Calculated properties

Within DFT-r2SCAN, Nb3 P1(100) surface (space group P4_2/n) (terminated by Nb over P) is found to have a vacuum work function of 3.87 eV.
CsRbCuF4 (space group Cmcm) was studied in DFT-r2SCAN, where its energy above the ground-state hull equals 31 meV per atom, its crystal binding energy relative to isolated atoms equals 3.78 eV per atom and its crystal density equals 4.72 g/cm^3.
ordered Hf0.25Zr0.75S0.75Se1.25 (space group Cm) was studied in rev-vdW-DF2, where its atomic volume equals 24.2 Å³ per atom.
F_O-Hf_In in IGZO (space group P2/m) (atomically ordered alloy) was studied in DFT-HSE06 (remark: shallow levels aren't counted), where its only thermodynamically stable charge state equals 2 e.
Within r2SCAN+rVV10, Ca1 Cu4 Mg8 (space group I4/mmm) is found to have an E_form of -0.06 eV per atom.
Ni(UO2)2(PO4)2·12H2O (space group P-1) was studied in r2SCAN+U+rVV10, where its B/G equals 1.95, its longitudinal sound velocity equals 4.09 km/s, its shear sound velocity equals 2.26 km/s, its mean acoustic wave velocity equals 2.52 km/s, its Debye temperature θD equals 351 K and its minimum lattice thermal conductivity equals 1.1 W/(m K).
Sc2Ti4O9 (space group Cc) was studied in r2SCAN+U, where its root-mean-square displacement of oxygen atoms along a at 298 K equals 0.072 Å, its root-mean-square displacement of oxygen atoms along b at 298 K equals 0.072 Å and its root-mean-square displacement of oxygen along the c axis at 298 K equals 0.076 Å.
Within r2SCAN+rVV10, cesium magnesium bromide (space group P6_3/mmc) is found to have an electron DOS effective mass of 0.31 m_e, an effective DOS Nc (T = 300 K) of 4.4e+18 cm^-3, a splitting between the lowest and second-lowest conduction bands of 0.83 eV, a valence-band hole effective mass of 1.5 m_e, a hole DOS mass mdh of 1.4 m_e and an effective density of states in the valence band at room temperature of 4.3e+19 cm^-3.
Within DFT-r2SCAN, Cr1 Ir3 Ru2 (space group Amm2) (uniaxial ε_[010] = -1.5%, ε⊥ = 0) is found to have a density of states N(E) averaged over approximately EF ± 0.2 eV of 0.727 states/eV per atom, a ΔE vs. the undeformed cell of 6.795 meV per atom and a uniaxial stress (tension positive) of -10.66 GPa.
Bi1 Gd2 N1 (space group P4/nmm) was studied in DFT-HSE06, where its theoretical electronic band gap equals 0.00 eV.
A Va_Li center in lithiowodginite (LiTa3O8) (under the most favorable growth conditions for the defect) was studied in r2SCAN with HSE06 band edges (remark: further charges may be stable), where its formation energy for EF in the middle of the band gap equals 0.85 eV.
Within DFT-r2SCAN, Ta2VC2 (space group R-3m) is found to have a reflectance at a wavelength of 450 nm of 52 %, a reflectance at a wavelength of 550 nm of 52 %, a reflectance at a wavelength of 633 nm of 49 % and a reflectance at a wavelength of 650 nm of 49 %.
Within DFT-r2SCAN, Li1 S3 Se1 Sn2 (space group R-3m) is found to have a theoretical electronic band gap of 0.00 eV.
Within DFT-r2SCAN, Si substituting for C in YRhBC (space group P4/nmm) (1 in 8) is found to have a lattice constant a of 3.759 Å, a unit-cell parameter c of 7.783 Å, an average distance from the dopant atom to the nearest neighboring atom of 1.993 Å and an atomic volume change ΔΩ/Ω0 of 3.924 %.
Zr4V2In3C3 (space group C2/c) was studied in DFT-r2SCAN, where its In 5p PDOS per atom integrated over occupied states equals 2.2, its occupied In 5p band center relative to the Fermi level equals -2.84 eV, its C 2p PDOS per atom integrated over occupied states equals 3.3 and its occupied C 2p band center relative to the Fermi level equals -3.77 eV.
Within r2SCAN with HSE06 band edges, F on O's site in delafossite CuInO2 (space group R-3m) (in the growth that favours it most) is found to have a formation energy for EF in the middle of the band gap of 1.16 eV.
Within DFT-r2SCAN, B2 C2 Ca1 (space group I4/mcm) is found to have an average LO phonon energy of 77 meV.
Mg2 Se6 Tl2 U1 (space group C2/m) was studied in r2SCAN+rVV10, where its Se 4p PDOS per atom integrated over occupied states equals 4.6 and its mean energy of the filled selenium 4p states measured from the valence band edge equals -1.73 eV.
Within DFT-r2SCAN, C1 Mg1 Mn3 (space group P4mm) is found to have a bulk modulus K of 94 GPa.
Cu1 O8 P2 Sr1 Zn1 (space group P-1) was studied in r2SCAN+U, where its maximum spin moment within an atomic sphere equals 0.74 Bohr magnetons.
Within PET-OMat-S (machine-learned potential), ordered InSn0.5Ge0.5Se2 (space group P2/m) is found to have a lowest zone-centre optic mode frequency (negative when imaginary) of 32.67 1/cm.
Within DFT-r2SCAN, Ge1 Ni1 Zn1 (space group I4/mmm) is found to have a L* of 80, an a* coordinate in CIELAB color space of 6, a CIELAB b* (+ yellow, − blue) of 10 and a C* (CIELAB color) of 12.
AgAsS2 (space group R-3) (temperature: 300) was studied in Boltzmann equation in PET-MAD, on a structure that the potential relaxed and DFT didn't, where its direction-averaged lattice thermal conductivity at room temperature from the phonon BTE with a machine-learning interatomic potential equals 0.48 W/(m K), its lattice thermal conductivity (LTC) along the highest-LTC direction, MLFF-based BTE, 300 K equals 0.53 W/(m K), its smallest eigenvalue of κ_lat (ML potential, phonon BTE, T = 300 K) equals 0.39 W/(m K), its lattice thermal conductivity anisotropy ratio κ_max/κ_min at room temperature (BTE, machine-learned potential) equals 1.34, its mean lattice contribution to the thermal conductivity at room temperature with all elements monoisotopic (Boltzmann equation, machine-learnt potential) equals 0.48 W/(m K) and its MLIP-predicted mean relative line width of the phonon modes at room temperature from the Peierls-Boltzmann equation equals 6.47 %.
A S_P center (next to 3 Fe and 6 Ti) in Fe1 P1 Ti1 (space group P-62m) (1 out of 9) was studied in DFT (LDA) (remark: doubtful: it includes the strain energy of another functional's geometry), where its energy of substitution equals 0.13 eV.
Hf4Nb2Fe7 (space group R-3m) (double counting: fixed, bands: r2scan, kelvin: 600) was studied in r2SCAN+DMFT at 600 K with a fixed double counting, where its percentage of magnetic-ion-derived states at the poorer edge of the DMFT gap Eg, reported as 0 if Eg is zero or set by a wide band equals 0.00 %.
Within HSE06 + SOC, ordered Cd0.5Zn0.5Se0.5S0.5 (space group P3m1) is found to have a thermopower of the undoped material at 900 K assuming DOS-proportional scattering of -862 uV/K.
Within DFT-r2SCAN, Tl2MoO6 (space group C2/c) is found to have a crystal density of 8.39 g/cm^3, an energy above the convex hull of competing phases of 9 meV per atom and a crystal binding energy relative to isolated atoms of 4.33 eV per atom.
the β-AlxIn1−xGaO3 (x = 0.5)/β-(AlxGa1−x)2O3 (x = 0.375) heterojunction, pseudomorphic on β-Ga2O3(010) was studied in a dielectric-dependent hybrid + SOC (remark: this method failed a lab check: barrier for holes), where its valence band offset ΔEv (positive if lower in the second layer) equals 0.212 eV.
Within DFT-r2SCAN, Ba2 Gd1 O6 Pa1 (space group C2/m) is found to have a local magnetic moment on Gd of 6.85 Bohr magnetons.
Within r2SCANh, Ti3O(CO3)5 (space group P1) is found to have a theoretical electronic band gap of 3.30 eV.
Re1 Si2 Zr1 (space group Pbam) was studied in DFT-r2SCAN, where its DOS(EF) equals 0.51 per eV per atom.
Within DFT-r2SCAN, Ca3Ag (space group Cmcm) is found to have a ⟨q_Bader⟩(Ca) of 1.01 e and a ⟨q_Bader⟩(Ag) of -3.04 e.